DFT results

## Sr5Mo2N7 (P-1), O on N's site, site 2i at 0.47 0.35 0.42, in the growth that favours it most
r²SCAN with HSE06 band edges results
remark: further charges may be stable
formation energy at the VBM for charge state 0: 1.08 eV
formation energy at the VBM for charge state -1: 3.58 eV

## Cu$_2$GaAlSe$_4$ (I$\bar{4}$2m, tetragonal), copper-on-gallium antisite, at the chemical potential limit most favorable to the defect
r²SCAN with HSE06 band edges results
remark: further charges may be stable
formation energy at the VBM for charge state -1: 0.78 eV
formation energy at the VBM for charge state -2: 1.91 eV

## ordered Mg$_{0.75}$Zn$_{0.25}$Te (P$\bar{4}$3m, cubic), substitutional fluorine on the tellurium site, at the chemical potential limit most favorable to the defect
r²SCAN+rVV10 with HSE06 band edges results
formation energy at the VBM for charge state +1: 0.35 eV
formation energy at the VBM for charge state 0: 2.62 eV
formation energy at the VBM for charge state -1: 4.27 eV

## cubic Mg$_2$Sn, interstitial hydrogen atom, at the chemical potential limit most favorable to the defect
r²SCAN with HSE06 band edges results
remark: further charges may be stable
formation energy at the VBM for charge state +1: 1.69 eV
formation energy at the VBM for charge state -1: 1.92 eV

## Ca$_2$BiO$_2$(AsO$_4$) (Cmc2$_1$, orthorhombic), substitutional lithium on the calcium site, at the chemical potential limit most favorable to the defect
r²SCAN with HSE06 band edges results
remark: further charges may be stable
formation energy at the VBM for charge state +1: 1.24 eV
formation energy at the VBM for charge state -1: 2.53 eV

## ScInTe3 (Cmc21), Mg on Sc's site, in the growth that favours it most
r²SCAN+rVV10 with HSE06 band edges results
formation energy at the VBM for charge state 0: 0.60 eV
formation energy at the VBM for charge state -1: 0.63 eV

## Mg$_3$BiN (Pm$\bar{3}$m, cubic), bismuth vacancy, at the chemical potential limit most favorable to the defect
r²SCAN with HSE06 band edges results
formation energy at the VBM for charge state +3: 0.13 eV
formation energy at the VBM for charge state +2: 0.16 eV
formation energy at the VBM for charge state +1: 0.59 eV
formation energy at the VBM for charge state 0: 1.85 eV

## MgBeO$_2$ (Pna2$_1$, orthorhombic), magnesium-on-beryllium antisite, at the chemical potential limit most favorable to the defect
r²SCAN with HSE06 band edges results
formation energy at the VBM for charge state 0: 0.76 eV

## diamond-cubic Ge (Fd-3m), interstitial Ta, in the growth that favours it most
r²SCAN with HSE06 band edges results
formation energy at the VBM for charge state +3: 4.54 eV
formation energy at the VBM for charge state +2: 4.33 eV
formation energy at the VBM for charge state +1: 4.45 eV
formation energy at the VBM for charge state 0: 5.00 eV
formation energy at the VBM for charge state -1: 6.64 eV
formation energy at the VBM for charge state -2: 7.13 eV

## ScAlCO (P6$_3$mc, hexagonal), substitutional nitrogen on the oxygen site, at the chemical potential limit most favorable to the defect
r²SCAN with HSE06 band edges results
formation energy at the VBM for charge state 0: 1.86 eV
formation energy at the VBM for charge state -1: 1.89 eV

## NaY(PO$_4$)F (C2/m, monoclinic), fluorine vacancy, at the chemical potential limit most favorable to the defect
r²SCAN with HSE06 band edges results
remark: further charges may be stable
formation energy at the VBM for charge state +1: -3.53 eV
formation energy at the VBM for charge state 0: 2.03 eV
formation energy at the VBM for charge state -1: 8.62 eV

## In$_2$Ti$_2$O$_7$ (C2/m, monoclinic), substitutional fluorine on the oxygen site, 2c site at fractional coordinates (0, 0, 0.5), growth optimized for forming this defect
r²SCAN with HSE06 band edges results
remark: further charges may be stable
formation energy at the VBM for charge state +1: -3.12 eV
formation energy at the VBM for charge state 0: 0.77 eV